DFT results

DFT-HSE06 gives UTe2Br2 (space group No. 2) a calculated band gap of 1.5 eV.